DFT results

The H_i defect in monoclinic TeSe5 (C2) was studied in r²SCAN+rVV10, against HSE06's band edges, where its deepest defect energy level (above the VBM or below the CBM, whichever is closer) equals 0.66 eV, its donor energy level below the bottom of the conduction band equals 0.66 eV, its acceptor level position above E_v equals 0.72 eV and its formation energy of interstitial H⁺ with the Fermi level at the valence band maximum equals 0.90 eV.